Within r2SCAN, cubic Ca₃Ni₆Ge₂ (space group Im3̄m, cubic) is found to have an unsigned quadrupole coupling constant (QCC) of Ni of 12.3 MHz, a maximum nickel nuclear quadrupole resonance (NQR) frequency of 6.16 MHz, a principal component of the electric field gradient at the germanium site of 7.37 ×10²¹ V/m², an EFG asymmetry parameter η at the Ge site of 0.00, an unsigned quadrupole coupling constant (QCC) of Ge of 34.9 MHz and a maximum germanium nuclear quadrupole resonance (NQR) frequency of 5.82 MHz. tetragonal TaPt₉Al₂ (space group P4/mmm, tetragonal) was studied in r2SCAN, where its unsigned quadrupole coupling constant (QCC) of Al equals 0.450 MHz and its maximum aluminum nuclear quadrupole resonance (NQR) frequency equals 0.135 MHz. Within r2SCAN+rVV10, orthorhombic Rb₂NaTaSe₄ (space group Fddd, orthorhombic) is found to have an unsigned quadrupole coupling constant (QCC) of Na of 3.02 MHz, a maximum sodium nuclear quadrupole resonance (NQR) frequency of 1.52 MHz, a principal component of the electric field gradient at the tantalum site of 1.06 ×10²¹ V/m², an EFG asymmetry parameter η at the Ta site of 0.76, an unsigned quadrupole coupling constant (QCC) of Ta of 81.1 MHz and a maximum tantalum nuclear quadrupole resonance (NQR) frequency of 16.3 MHz. monoclinic LaMgFeSnO₆ (space group Pc, monoclinic) was studied in r2SCAN+U, where its unsigned quadrupole coupling constant (QCC) of La equals 75.8 MHz, its maximum lanthanum nuclear quadrupole resonance (NQR) frequency equals 16.1 MHz, its principal component of the electric field gradient at the iron site equals 2.25 ×10²¹ V/m², its EFG asymmetry parameter η at the Fe site equals 0.21, its principal component of the electric field gradient at the tin site equals 2.75 ×10²¹ V/m² and its EFG asymmetry parameter η at the Sn site equals 0.43.